DFT results

PbO [Pbcm, No. 57] was studied in HSE06, where its unit cell volume equals 174.1 Å³, its number of formula units Z equals 4 and its volume per atom equals 21.76 Å³.

Tl2SeBr6 [Fm-3m, No. 225] was studied in PBEsol, where its cell volume (Z = 4) equals 1068 Å³ and its volume per atom equals 29.66 Å³.

Within PBE, HgCo2O4 [Pmma, No. 51] is found to have a conventional cell volume of 188.3 Å³ and a number of formula units Z of 2.

Ag2WS4 [I-42m, No. 121] was studied in rVV10, where its unit cell volume equals 345.7 Å³ and its number of formula units Z equals 2.